Calculated properties

crystal & symmetry & functional & N(E_F) [per eV per atom] \\
\hline
ZrNiPt2 & No. 123 & r²SCAN & 0.18 \\
ZrPd5In4 & P4/mmm & r²SCAN & 0.39 \\
Sr2Rh3AgBi4 & P-4m2 & r²SCAN+rVV10 & 0.66 \\
La5IrAu2N & No. 36 & r²SCAN & 0.70 \\
Sr2CuSbP & No. 36 & r²SCAN+rVV10 & 0.36 \\
Ti3MoPt & No. 63 & r²SCAN & 0.62 \\
MnPd2Cu & No. 123 & r²SCAN & 0.27 \\
YNi2RuGa4 & R-3m & r²SCAN & 0.42 \\
Th6Cd7 & No. 55 & r²SCAN & 0.71 \\
Ba4EuPt3O12 & No. 12 & r²SCAN & 0.28 \\
Mg2Pd4Ga3 & No. 12 & r²SCAN & 0.33 \\
C14 VBe2 & - & r²SCAN & 0.53 \\
Gd2Co3Ga9 & No. 63 & r²SCAN & 0.35 \\
Co3Ni2Ir4 & No. 12 & r²SCAN & 0.95 \\
LaCoAl6 & No. 123 & r²SCAN & 0.39 \\
Ag8Zn2Al & No. 12 & r²SCAN & 0.25 \\